When BaCu2In in R-3m is calculated with DFT (r2SCAN), the unit cell volume (hexagonal axes, 12 atoms) is 301.8 Å³.